{"compound": "MoVS3Se", "space_group": "P3m1", "method": "HSE06+D3(BJ)", "conventional cell volume [Å³]": 102.0, "number of formula units Z": 1}
{"compound": "tetragonal yttrium diselenide (YSe2)", "space_group": "P4/nmm", "method": "DFT-r2SCAN", "conventional cell volume [Å³]": 137.7, "number of formula units Z": 2}
{"compound": "monoclinic tellurium (Te)", "space_group": "C2", "method": "DFT-PBEsol", "conventional cell volume (6 atoms) [Å³]": 190.2, "volume per atom [Å³]": 31.69}
{"compound": "orthorhombic CaNiPt2Al2", "space_group": "Cmmm", "method": "r2SCAN+rVV10", "conventional cell volume (Z = 2) [Å³]": 197.3, "volume per atom [Å³]": 16.44}
{"compound": "CaOsRuO6", "space_group": "P312", "method": "MACE-MPA-0 (machine-learned potential)", "conventional cell volume (Z = 1) [Å³]": 119.8, "volume per atom [Å³]": 13.31}
{"compound": "orthorhombic BaMnFeO4", "space_group": "Cmc21", "method": "PBE+U", "conventional cell volume [Å³]": 906.1, "number of atoms in the cell": 56}
{"compound": "YCo2Ga5", "space_group": "P4/mmm", "method": "DFT-r2SCAN", "conventional cell volume [Å³]": 123.4, "number of atoms in the cell": 8}
{"compound": "cubic Sm3InO", "space_group": "Pm-3m", "method": "DFT-PBEsol", "conventional cell volume (Z = 1) [Å³]": 117.4}
{"compound": "orthorhombic Zr7MnCo12ZnInSn6", "space_group": "Imm2", "method": "DFT-r2SCAN", "conventional cell volume [Å³]": 915.0, "number of formula units Z": 2}
{"compound": "rhombohedral ZrTiAs2", "space_group": "R-3m", "method": "DFT-PBEsol", "conventional cell volume (hexagonal axes) [Å³]": 218.8, "number of formula units Z": 3}
{"compound": "monoclinic Cu2MgZnP4O14", "space_group": "C2", "method": "MACE-MPA-0 (machine-learned potential)", "conventional cell volume [Å³]": 499.3, "number of formula units Z": 2}
{"compound": "cubic Cu3HfSe4", "space_group": "P-43m", "method": "DFT-r2SCAN", "conventional cell volume (8 atoms) [Å³]": 184.2, "volume per atom [Å³]": 23.02}
{"compound": "monoclinic InGaSb2", "space_group": "Cm", "method": "PET-MAD-S 1.6 (machine-learned potential)", "conventional cell volume [Å³]": 511.5, "number of formula units Z": 4, "volume per atom [Å³]": 31.97}
{"compound": "cubic Sr3PbO4", "space_group": "Pm-3m", "method": "DFT-PBEsol", "conventional cell volume (Z = 1) [Å³]": 135.9}
{"compound": "monoclinic CdMnO2", "space_group": "C2/m", "method": "r2SCAN+U", "conventional cell volume [Å³]": 193.1, "number of formula units Z": 4}
{"compound": "ZnBeTe2", "space_group": "I-42d", "method": "r2SCAN+rVV10", "conventional cell volume [Å³]": 401.3, "number of atoms in the cell": 16}